{"compound": "CaTiO3", "space_group": "P4mm", "method": "LDA", "remark": "doubtful: it relaxed to a cell whose proportions differ from the given one's by over 8%", "conventional cell volume [Å³]": 56.38, "number of formula units Z": 1}
{"compound": "pyroxmangite (MnSiO3)", "space_group": "P-1", "method": "r2SCAN+U", "unit cell volume (Z = 14) [Å³]": 811.3, "volume per atom [Å³]": 11.59}
{"compound": "Bi2OSe2", "space_group": "P4/nmm", "method": "r2SCAN+rVV10", "unit cell volume [Å³]": 239.3, "number of atoms in the cell": 10, "volume per atom [Å³]": 23.93}
{"compound": "AlGa3Se4", "space_group": "P3m1", "method": "PET-OMAD-S+D3(BJ) (machine-learned potential)", "unit cell volume [Å³]": 184.1, "number of formula units Z": 1, "volume per atom [Å³]": 23.02}
{"compound": "K2Lu2SnO6", "space_group": "Cmcm", "method": "r2SCAN", "cell volume V (44 atoms) [Å³]": 711.5}
{"compound": "Ga2BP2As", "space_group": "I-4m2", "method": "r2SCAN", "cell volume (12 atoms) [Å³]": 214.6, "volume per atom [Å³]": 17.88}
{"compound": "Nb2B", "space_group": "R-3m", "method": "r2SCAN+rVV10+SOC", "unit cell volume (hexagonal axes) [Å³]": 255.0, "number of formula units Z": 6}
{"compound": "Mg4Cd4Zn7GeSe16", "space_group": "I-4", "method": "HSEsol", "volume of the conventional unit cell (64 atoms) [Å³]": 1601, "volume per atom [Å³]": 25.02}
{"compound": "Ag2ZrF6", "space_group": "P2_1/c", "method": "r2SCAN", "cell volume V [Å³]": 304.9, "number of formula units Z": 2}
{"compound": "ThSi2-type BaGe2", "method": "AM05", "conventional cell volume (Z = 4) [Å³]": 327.2}
{"compound": "GaAl2Ge", "space_group": "R3m", "method": "r2SCAN", "volume of the conventional unit cell (hexagonal axes) [Å³]": 226.2, "number of formula units Z": 3}
{"compound": "Mg3ZnO4", "space_group": "Cmmm", "method": "MACE-MPA-0 (machine-learned potential)", "conventional cell volume [Å³]": 156.1, "number of atoms in the cell": 16}
{"compound": "CdHg3STe3", "space_group": "Amm2", "method": "SCAN", "cell volume V [Å³]": 515.0, "number of formula units Z": 2}
{"compound": "AuSn2Bi", "space_group": "P4/mmm", "method": "PET-OMat-S (machine-learned potential)", "volume of the unit cell [Å³]": 104.1, "number of atoms in the cell": 4}
{"compound": "Be2SnGeBi2As2", "space_group": "C2", "method": "PBEsol", "cell volume V (16 atoms) [Å³]": 394.5, "volume per atom [Å³]": 24.66}
{"compound": "BaZn2", "space_group": "Imma", "method": "r2SCAN", "volume of the conventional unit cell [Å³]": 309.1, "number of formula units Z": 4, "volume per atom [Å³]": 25.76}
{"compound": "Mg3ZnSi4N8", "space_group": "P1", "method": "optB88-vdW", "unit cell volume (16 atoms) [Å³]": 172.5}
{"compound": "GaBNAs", "space_group": "P-6m2", "method": "PET-OMAD-S+D3(BJ) (machine-learned potential)", "unit-cell volume [Å³]": 60.40, "number of formula units Z": 1, "volume per atom [Å³]": 15.10}
{"compound": "Eu9MgB20O41S2", "space_group": "P6_3/m", "method": "r2SCAN+D3", "cell volume V [Å³]": 1469, "number of atoms in the cell": 146}
{"compound": "Cs4RbAuO2Te", "space_group": "P4/mmm", "method": "HSE06", "volume of the unit cell (9 atoms) [Å³]": 346.1}
{"compound": "ZrZn", "space_group": "Pnma", "method": "r2SCAN", "cell volume (8 atoms) [Å³]": 149.1}
{"compound": "scheelite-type PbMoO4", "method": "revTPSS", "unit-cell volume (Z = 4) [Å³]": 360.0}
{"compound": "HAlO2", "space_group": "Pmn21", "method": "PBE+D3(BJ)", "conventional cell volume (Z = 2) [Å³]": 56.65}
{"compound": "SbCu", "space_group": "P6_3/mmc", "method": "optB88-vdW", "cell volume [Å³]": 80.79, "number of formula units Z": 2}
{"compound": "K2TeCl6", "space_group": "Fm-3m", "method": "LDA", "cell volume V (Z = 4) [Å³]": 926.6, "volume per atom [Å³]": 25.74}
{"compound": "ordered Bi2Te2.5S0.5", "space_group": "R-3m", "method": "HSE06+D3", "unit cell volume (hexagonal axes) [Å³]": 926.7, "number of atoms in the cell": 30, "volume per atom [Å³]": 30.89}
{"compound": "MgNiSi", "space_group": "P4/nmm", "method": "LDA", "volume of the unit cell [Å³]": 86.20, "number of atoms in the cell": 6}
{"compound": "Th3Tc2Ge3", "space_group": "Cmcm", "method": "r2SCAN", "unit cell volume [Å³]": 700.5, "number of formula units Z": 4}
{"compound": "SrAu2GeS4", "space_group": "I222", "method": "SevenNet-l3i5 (machine-learned potential)", "remark": "doubtful: it relaxed to a cell whose proportions differ from the given one's by over 8%", "unit-cell volume (16 atoms) [Å³]": 411.4}
{"compound": "Ba4VN4", "space_group": "P-1", "method": "r2SCAN", "cell volume V (18 atoms) [Å³]": 410.9}
{"compound": "Au4Si", "space_group": "I-42m", "method": "PBEsol", "unit-cell volume (10 atoms) [Å³]": 175.2}
{"compound": "Mg2Si2As3P", "space_group": "C2", "method": "r2SCAN", "unit cell volume (16 atoms) [Å³]": 362.7, "volume per atom [Å³]": 22.67}